| Compound | Space group | Functional | Result |
|---|---|---|---|
| LuScN₂ | R3m | r2SCAN meta-GGA | volume of the unit cell (hexagonal axes, Z = 12) 591.7 Å³; volume per atom 12.33 Å³ |
| LuBi(BO3)2 | R-3 | r2SCAN meta-GGA | unit cell volume (hexagonal axes) 363.3 Å³; number of atoms in the cell 30 |
| Sn₂STe | Cm | r2SCAN meta-GGA | volume of the unit cell 233.9 Å³; number of formula units Z 2 |
| ZrSnSe₃ | R3̄ | rev-vdW-DF2 | cell volume V (hexagonal axes, Z = 6) 832.2 Å³ |